First-principles data

We ran B3LYP on sanmartinite (ZnWO4) and found that its enthalpy of formation is -2.12 eV atom⁻¹. In the lab, it shows a formation enthalpy of -1273.8 kJ/mol (monoclinic, 298 K).

When CeInOSe2 (P4/nmm) is calculated with MACE-MPA-0 (machine-learned potential), the enthalpy of formation is -1.85 eV atom⁻¹.

When Ac2Si2Se7 (P2_1/c) is calculated with DFT (r2SCAN), the enthalpy of formation is -1.36 eV atom⁻¹.

We ran hybrid DFT (HSE06) on Sn2Si5C (P3m1) (remark: doubtful: it includes the strain energy of another functional's geometry) and found that its enthalpy of formation is 0.53 eV atom⁻¹.

We ran rev-vdW-DF2 on Al2GeO5 (Cmcm) (remark: doubtful: it includes the strain energy of another functional's geometry) and found that its enthalpy of formation is -2.67 eV atom⁻¹.

When Al2NP (R3m) is calculated with PET-OMat-S (machine-learned potential), the enthalpy of formation is -0.70 eV atom⁻¹.

We ran r2SCAN+rVV10 on Cu2TeBr8 (C2/m) and found that its enthalpy of formation is -0.28 eV atom⁻¹.

We ran DFT (r2SCAN) on Ti6IrAl (Amm2) and found that its enthalpy of formation is -0.39 eV atom⁻¹.